Calculated properties

Cs3Sn2Cl7 in I4/mmm by r²SCAN+rVV10 shifted to the HSE06 gap → static index of refraction (electronic only) 2.04, electronic contribution to the dielectric constant 4.16, index of refraction at 589 nm 2.18, long-wavelength birefringence 0.165, 589 nm birefringence 0.184, photon energy at which the direct absorption coefficient reaches 1 μm⁻¹ 1.74 eV
TlVO(SO4)2 in P212121 by r²SCAN shifted to the HSE06 gap → static index of refraction (electronic only) 1.90, electronic contribution to the dielectric constant 3.61, index of refraction at 589 nm 1.98, long-wavelength birefringence 0.087, 589 nm birefringence 0.160, Abbe value 12
AgRbBrCl in No. 63 by r²SCAN+rVV10 shifted to the HSE06 gap → static index of refraction (electronic only) 1.84, electronic contribution to the dielectric constant 3.38, index of refraction at 589 nm 1.88, long-wavelength birefringence 0.090, 589 nm birefringence 0.106, Abbe value 28
RuMnLaSrO6 in No. 7 by r²SCAN+U shifted to the HSE06 gap → static index of refraction (electronic only) 2.92, electronic contribution to the dielectric constant 8.50, index of refraction at 589 nm 1.94, long-wavelength birefringence 0.067, 589 nm birefringence 0.112, photon energy at which the direct absorption coefficient reaches 1 μm⁻¹ 1.00 eV
ReAgCl6 in No. 12 by r²SCAN+rVV10 shifted to the HSE06 gap → static index of refraction (electronic only) 2.65, electronic contribution to the dielectric constant 7.01, index of refraction at 589 nm 2.32, long-wavelength birefringence 0.540, 589 nm birefringence 0.634, photon energy at which the direct absorption coefficient reaches 1 μm⁻¹ 1.07 eV
TiSr2GeO6 in No. 225 by r²SCAN shifted to the HSE06 gap → static index of refraction (electronic only) 2.08, electronic contribution to the dielectric constant 4.31, index of refraction at 589 nm 2.13, Abbe value 28, photon energy at which the direct absorption coefficient reaches 1 μm⁻¹ 4.52 eV, calculated absorption threshold measured from the band-gap energy 0.13 eV
HfCoSr4O8 in No. 65 by r²SCAN+U shifted to the HSE06 gap → static index of refraction (electronic only) 2.11, electronic contribution to the dielectric constant 4.44, index of refraction at 589 nm 2.22, long-wavelength birefringence 0.071, 589 nm birefringence 0.100, Abbe value 11
La2InN3 in C2/c by r²SCAN shifted to the HSE06 gap → static index of refraction (electronic only) 2.69, electronic contribution to the dielectric constant 7.24, index of refraction at 589 nm 2.92, long-wavelength birefringence 0.213, 589 nm birefringence 0.288, photon energy at which the direct absorption coefficient reaches 1 μm⁻¹ 2.68 eV
BiSO4F in No. 62 by r²SCAN shifted to the HSE06 gap → static index of refraction (electronic only) 1.80, electronic contribution to the dielectric constant 3.23, index of refraction at 589 nm 1.83, long-wavelength birefringence 0.009, 589 nm birefringence 0.011, Abbe value 38
CsAc2F7 in Cmmm by r²SCAN shifted to the HSE06 gap → static index of refraction (electronic only) 1.45, electronic contribution to the dielectric constant 2.11, index of refraction at 589 nm 1.46, long-wavelength birefringence 0.005, 589 nm birefringence 0.005, Abbe value 90
SnSi2As4 in No. 111 by r²SCAN shifted to the HSE06 gap → static index of refraction (electronic only) 3.80, electronic contribution to the dielectric constant 14.4, index of refraction at 589 nm 4.30, long-wavelength birefringence 0.275, 589 nm birefringence 0.132, photon energy at which the direct absorption coefficient reaches 1 μm⁻¹ 0.85 eV
RbKThBr6 in P-31c by r²SCAN+rVV10 shifted to the HSE06 gap → static index of refraction (electronic only) 1.67, electronic contribution to the dielectric constant 2.80, index of refraction at 589 nm 1.70, long-wavelength birefringence 0.009, 589 nm birefringence 0.010, Abbe value 34